BaSc2Ni9 in R-3m; r2SCAN meta-GGA (remark: metallic, and in good metals electrons carry most of the heat); Pugh's ratio B/G: 2.64; vl: 5.16 km/s; shear-wave speed cs: 2.59 km/s; average sound speed v_avg: 2.90 km/s; Debye temperature TD: 359 K; lower limit of lattice thermal conductivity: 0.99 W/m-K
AsNiTa2 in No. 11; r2SCAN meta-GGA; shear modulus μ: 101 GPa; Young's modulus (Y): 264 GPa; transverse contraction ratio: 0.30; density ρ: 13.6 g/cc; hydrostatic bulk modulus: 224 GPa; elastic anisotropy index Aᵁ: 0.44
InP3 in No. 166, valence-band holes; r²SCAN with spin–orbit coupling (remark: The undoped crystal's own electrons and holes change the coefficient by 10 μV/K or more up to 10²¹ per cm³ at 300 K, up to 10²¹ at 600 K and up to 10²¹ at 900 K, and the second set's often at heavier doping and lower temperature too. Those values hang on the overlap, and on giving electrons and holes the same relaxation time. r2SCAN can close a real gap. HSE06 gives these bands no gap); thermopower at 900 K for a doping level of 1e+18 cm⁻³: 27 μV K⁻¹; thermopower at 900 K for a doping level of 1e+19 cm⁻³: 28 μV K⁻¹; thermopower at 900 K for a doping level of 1e+20 cm⁻³: 32 μV K⁻¹; thermopower at 900 K for a doping level of 1e+21 cm⁻³: 55 μV K⁻¹
AgCo4Ti5 in No. 123; r2SCAN meta-GGA; 3d orbital population per Ti atom (occupied states): 2.9; occupied Ti 3d band center relative to the Fermi level: -2.11 eV; 3d orbital population per Co atom (occupied states): 7.8; occupied Co 3d band center relative to the Fermi level: -2.61 eV; 4d orbital population per Ag atom (occupied states): 9.7; occupied Ag 4d band center relative to the Fermi level: -5.32 eV
Ni3Pt in No. 139; r2SCAN meta-GGA; C11: 307 GPa; C12: 187 GPa; C13: 178 GPa; C33: 310 GPa; C44: 126 GPa; C66: 108 GPa
H6NaPrRu in No. 216; GAM; magnetization M: 0.22 μB/atom
Co4CuAgAl2 in Cmmm, +4.5% biaxial strain in the (001) plane; PET-OMat-S (machine-learned potential); ΔE vs. the undeformed cell: 30.52 meV atom⁻¹; average in-plane stress (tensile positive): 8.581 GPa
AuCu14Sn in No. 38; r2SCAN meta-GGA; nearest-neighbour Cu–Cu distance: 2.48 angstrom; NN Cu–Au separation: 2.59 angstrom; NN Cu–Sn separation: 2.60 angstrom